DFT-r2SCAN predicts that PtRu₂Y₃ [P4/mmm, #123] has an interband contribution to ε2 at 0.5 eV of 65, an interband contribution to ε2 at 0.75 eV of 37, an interband contribution to ε2 at 1 eV of 34, an interband contribution to ε2 at 1.25 eV of 29, an interband contribution to ε2 at 1.5 eV of 21 and an interband contribution to ε2 at 2 eV of 13.
DFT-r2SCAN gives HfZn [Cmcm] an interband contribution to ε2 at 3 eV of 8.1 and an interband contribution to ε2 at 5 eV of 9.8.
DFT-r2SCAN gives PdSr [Cmcm, #63] an interband contribution to ε2 at 0.5 eV of 35, an interband contribution to ε2 at 0.75 eV of 30, an interband contribution to ε2 at 1 eV of 29, an interband contribution to ε2 at 1.25 eV of 25, an interband contribution to ε2 at 1.5 eV of 16 and an interband contribution to ε2 at 2 eV of 10.
DFT-r2SCAN predicts that NbZnAl [Imma] has an interband contribution to ε2 at 3 eV of 20 and an interband contribution to ε2 at 5 eV of 10.
DFT-r2SCAN gives Pd₈Ti₂P [Immm, #71] an interband contribution to ε2 at 0.5 eV of 27, an interband contribution to ε2 at 0.75 eV of 26, an interband contribution to ε2 at 1 eV of 29, an interband contribution to ε2 at 1.25 eV of 25, an interband contribution to ε2 at 1.5 eV of 32 and an interband contribution to ε2 at 2 eV of 31.
DFT-r2SCAN gives AlIn₄Mg₂Ba [R3̄m, #166] an interband contribution to ε2 at 3 eV of 12 and an interband contribution to ε2 at 5 eV of 1.7.
DFT-r2SCAN predicts that Cu₅Pt₆Rh [Immm, #71] has an interband contribution to ε2 at 3 eV of 12 and an interband contribution to ε2 at 5 eV of 4.7.
DFT-r2SCAN gives Ni₅HfSc₄ [P4/mmm, #123] an interband contribution to ε2 at 3 eV of 12 and an interband contribution to ε2 at 5 eV of 11.